We ran r²SCAN on hexagonal TaRhZn (space group #194) and found that its average Bader charge of Ta is 1.06 e, its average Bader charge of Rh is -1.05 e and its average Bader charge of Zn is -0.01 e.